Computed values

Bi2Mg3 (P-3m1) | HSE06+D3 | calculated band gap 0.29 eV [expt.: Bi2Mg3 (amorphous): optical gap 0.15 eV (film, possibly lowered by composition fluctuations, optical measurements)]
HfGa2-type Al2Ti (001) surface, 18.2 Å film | vdW-DF-cx | calculated band gap 0.00 eV
K2CsAs7P4 (P-1) | r2SCAN+rVV10 | calculated band gap 1.60 eV
NbBr3F2 (I-4) | r2SCAN+rVV10 | calculated band gap 2.24 eV
PtLaSi (P2_13) | r2SCAN meta-GGA | calculated band gap 0.00 eV [expt.: PtLaSi (tI12, I41md): band gap 0 eV (a metal, no gap)]
BaSrCaP2 (P3m1) | HSE06 with spin-orbit coupling | calculated band gap 2.14 eV
GeHfSn4N8 (Pm) | HSE06 hybrid DFT | calculated band gap 1.55 eV
VO2F (Pna2_1) | r2SCAN+rVV10 | calculated band gap 1.87 eV
BaBe2N2 (I4/mcm) | HSE06 hybrid DFT | calculated band gap 2.34 eV
half-Heusler SnAuSc (F-43m) | DFT-LDA | calculated band gap 0.20 eV
zinc-blende CdSe (F-43m) | HSE06@PBE | calculated band gap 1.37 eV [expt.: band gap 1.7 eV (sphalerite, 300 K, direct)]
Cd3S2Se (I-4m2) | DFT (PBEsol) | calculated band gap 0.77 eV
Al4CoRh2Ru (P4mm) | DFT (PBEsol) | calculated band gap 0.00 eV
HfSiO4 (Cmmm), -1.2% biaxial strain in the (100) plane | GW (G0W0@PBE) | calculated band gap 3.62 eV [expt.: unstrained HfSiO4 (amorphous): band gap 6.0 eV]
Ta2SrBa3O9 (P6_3/mmc) | DFT (PBEsol) | calculated band gap 3.91 eV
GaSeBr (Pmn2_1) | r2SCAN+rVV10 | calculated band gap 2.61 eV
HP3-SiS2 | DFT (PBE) | calculated band gap 3.26 eV
ZrPtGe (F-43m), +2% biaxial strain in the (111) plane | PBE0@PBE | calculated band gap 1.79 eV
TlGaB2O6 (R-3) | HSE06 hybrid DFT | calculated band gap 3.60 eV
BeZnSeTe (P3m1), -1.5% biaxial strain in the (0001) plane | GW (G0W0@PBE) | calculated band gap 2.52 eV
AgCs2GeCl5 (Ima2) | r2SCAN meta-GGA | calculated band gap 3.21 eV
PbO (Pmn2_1), on the lattice of SnO | optB86b-vdW | calculated band gap 1.58 eV [expt.: unstrained PbO (phase not stated): band gap 2.76 eV]
WLi2O4 (P2/c) | HSE06 hybrid DFT | calculated band gap 5.09 eV [expt.: WLi2O4 (R-3): optical gap 4.1 eV (direct allowed Tauc fit, UV-Vis Kubelka-Munk Tauc plot)]
HgLi2SiTe4 (I-4) | HSE06 hybrid DFT | calculated band gap 2.44 eV